Calculated properties

Calculations on Ca2 Cu1 O6 Ru1 [P21/c] with DFT (r2SCAN) yield a C_V,m at 50 K of 22 J/(mol K), a C_V,m at 100 K of 78 J/(mol K), a C_V,m at 200 K of 160 J/(mol K), a C_V,m at 298 K of 199 J/(mol K), a C_V,m at 600 K of 235 J/(mol K) and a C_V,m at 1000 K of 244 J/(mol K).